Computed values

We ran rev-vdW-DF2 on tetragonal Al2CoCu (#123) and found that its net moment is 0.00 μB/formula unit.

We ran r²SCAN on trigonal CCrGaV (#164) and found that its net moment is 0.00 μB/formula unit.

When Th3P2 (I41/amd) is calculated with r²SCAN, the net moment is 0.00 μB/formula unit.

When La5Mo2O12 (C2) is calculated with r2SCAN+U, the net moment is 0.00 μB/formula unit.

We ran MS0 on tetragonal Fe2PrSi2 (#139) and found that its net moment is 3.47 μB/formula unit.

When tetragonal Fe3Ga2Ti (#123) is calculated with r²SCAN (remark: doubtful: it relaxed to a cell whose proportions differ from the given one's by over 8%; another spin order may be lower), the net moment is 5.73 μB/formula unit.

We ran r2SCAN+D4 on orthorhombic Cl3F3N3P3 (#36) and found that its net moment is 0.00 μB/formula unit.

When orthorhombic Br2FNbO (#44) is calculated with rev-vdW-DF2, the net moment is 0.00 μB/formula unit.

When orthorhombic As2Ge3S3 (#31) is calculated with r2SCAN+rVV10, the net moment is 0.00 μB/formula unit.

We ran r²SCAN on rhombohedral Cl6MgMo (#148) (remark: another spin order may be lower) and found that its net moment is 2.0 μB/formula unit.

We ran mBEEF on CrCo2Ni2 (C2/m) (remark: another spin order may be lower) and found that its net moment is 7.20 μB/formula unit.

We ran r2SCAN+rVV10 on rhombohedral Al2Mo3Ti3 (#155) and found that its net moment is 0.58 μB/formula unit.

We ran r²SCAN on orthorhombic F2O3SeZr (#62) and found that its net moment is 0.00 μB/formula unit.

When triclinic CoLa2Sn4 (#2) is calculated with r²SCAN, the net moment is 0.00 μB/formula unit.

We ran r2SCAN+D4 on As4Se2S3 (C2/c) and found that its net moment is 0.00 μB/formula unit.

We ran r2SCAN+U on monoclinic Cl8InNaPu2 (#10) and found that its net moment is 0.00 μB/formula unit.

We ran r²SCAN on hexagonal TeTm8 (#189) (remark: 4f moments left out) and found that its net moment is 0.00 μB/formula unit.

We ran SCAN+rVV10 on marcasite cobalt pernitride and found that its net moment is 0.55 μB/formula unit.

When orthorhombic AlFeMn2Nb2 (#63) is calculated with GGA-PBEsol (remark: other calculations of this phase find no net moment), the net moment is 2.85 μB/formula unit.

We ran r²SCAN on triclinic Fe4Ni3 (#2) and found that its net moment is 13.4 μB/formula unit.

When rhombohedral Ba3BrN2Th (#160) is calculated with r2SCAN+rVV10 (remark: the magnetic order is undecided), the net moment is 1.00 μB/formula unit.

We ran r²SCAN on monoclinic AgAlO3Zn (#11) and found that its net moment is 0.00 μB/formula unit.

When monoclinic HgRb2Te2 (#12) is calculated with r2SCAN+rVV10, the net moment is 0.00 μB/formula unit.

When Au2S (P4/nmm) is calculated with r2SCAN+rVV10, the net moment is 0.00 μB/formula unit.